{"compound": "Fr3MnH5", "space_group": "I4/mcm", "method": "r2SCAN+rVV10", "volume [Å³/atom]": 24}
{"compound": "ordered Ba0.5Sr0.5Au2AgZn2", "space_group": "C2/m, monoclinic", "system": "P = 3 GPa", "method": "PET-OMAD-S (machine-learned potential)", "lowest optical phonon at the zone centre (negative if imaginary) [cm⁻¹]": 40.50}
{"compound": "CdSnAs1.8P0.2", "space_group": "I-42d, tetragonal", "system": "random substitutional alloy", "method": "r2SCAN+rVV10", "formation energy [eV/atom]": -0.2}
{"compound": "2H-YCuO2", "space_group": "P63/mmc", "system": "temperature: 300", "method": "r2SCAN+U", "lattice thermal conductivity along c at 300 K by the Boltzmann equation in r2SCAN+U [W/(m K)]": 30.07}
{"compound": "scheelite SrWO4", "space_group": "I41/a", "system": "+3% shear strain between [001] and [100]", "method": "DFT (r2SCAN)", "energy relative to the unstrained cell [meV/atom]": 1.448, "shear stress [GPa]": 1.039}
{"compound": "Ba2OTe(001) grown on Ar(100)", "method": "r2SCAN+rVV10", "work of separation [J/m²]": 0.14, "shortest distance across [Å]": 4.17, "interface dipole [eV]": 0.24}
{"compound": "MgHg2BeTe4", "space_group": "P-4m2, tetragonal", "method": "DFT-PBEsol", "elastic Debye temperature [K]": 167.5}
{"compound": "Ca2NiTe4O10Cl2", "space_group": "P-1, triclinic", "method": "r2SCAN+U", "gap slope with pressure [meV/GPa]": -19.9, "calculated gap slope with log volume [eV]": 0.95, "calculated least direct gap slope with log volume [eV]": 0.10, "log moment slope with log volume": -0.02, "hydrostatic bulk modulus [GPa]": 47.5}